Simulation summary

Crystal & Space group & Case & Method & Mean in-plane tensile surface stress [N/m] \\
\hline
(110) Nb5 Zr1 surface & Cmmm, no. 65 & terminated by half a layer of Zr, with Nb beneath & r2SCAN & 2.0 \\
(100) A15 Nb$_3$Ge surface & Pm-3n, no. 223 & terminated by half a layer of Nb, with Nb$_2$Ge beneath & r2SCAN & 2.6 \\
(010) Ca1 Ge2 Pt1 surface & Cmcm, no. 63 & terminated by half a layer of Ca, with Ge beneath & r2SCAN & -0.2 \\
(010) Cu2 Se3 Si1 surface & Cmc2$_1$, no. 36 & Cu2 Se3 Si1-terminated, with Cu2 Se3 Si1 beneath & r2SCAN & 0.2 \\
(10-11) C1 N3 O3 Sc8 surface & R-3m, no. 166 & terminated by half a layer of O$_2$N, with 4 Sc beneath & r2SCAN & -1.3 \\
(132) Rh2 Sr13 surface & P-1, no. 2 & terminated by Sr (out of Sr$_9$Rh$_2$), with 2 Sr, Sr$_8$Rh$_2$ (out of Sr$_9$Rh$_2$) and 2 Sr beneath & r2SCAN & 0.2 \\
(100) Al1 B2 Mn2 surface & P4/mbm, no. 127 & Mn-terminated, with B beneath & r2SCAN & -1.6 \\
(010) Ge2 Zr1 surface & Cmcm, no. 63 & Ge-terminated, with Zr beneath & r2SCAN & 1.0 \\
(001) Mo1 W3 surface & P4/mmm, no. 123 & terminated by half a layer of WMo, with 2 W beneath & r2SCAN & 2.4 \\
KCdGeAs2 & P-1 & (100) surface, ending in K over K and 2 As & r²SCAN+rVV10 & -0.1 \\
(20-1) Te4 Ti3 surface & C2/m, no. 12 & Te-terminated, with Te and Ti beneath & r²SCAN+rVV10 & 0.9 \\
(211) cubic perovskite BaTiO$_3$ surface & - & terminated by half a layer of O, with BaTiO beneath & r2SCAN & -0.4 \\
cubic BaBiO3 & Fm-3m & (211) surface, ending in half a plane of O over BaBiO & r2SCAN & 0.9 \\
(10-12) Ca1 Sb2 Zn2 surface & P-3m1, no. 164 & Sb-terminated, with Zn beneath & r²SCAN+rVV10 & 0.2 \\
Mg2TaN3 & C2/m & (10-1) surface, ending in Mg2TaN3 over Mg2TaN3 & r2SCAN & 3.2 \\
LaY2Cu2Al7 & R-3m & (10-11) surface, ending in half a plane of La over Al & r2SCAN & 1.6 \\
Mg2Cu & Fddd & (001) surface, ending in half a plane of Mg over Mg & r2SCAN & 0.8 \\
(100) Mo1 Sn1 Ti2 surface & P4/mmm, no. 123 & terminated by half a layer of MoSn, with 2 Ti beneath & r2SCAN & 1.5 \\
(01-12) In1 O8 Sc1 W2 surface & P-3m1, no. 164 & O-terminated, with O beneath & r²SCAN+U & 0.2 \\
(001) Ge3 Ni1 Y1 surface & Cmmm, no. 65 & terminated by half a layer of YGe, with NiGe$_2$ beneath & r2SCAN & 1.1 \\
(111) Ga1 Ge1 Mn1 surface & P4/nmm, no. 129 & GaGe-terminated, with 2 Mn beneath & r2SCAN & 0.8 \\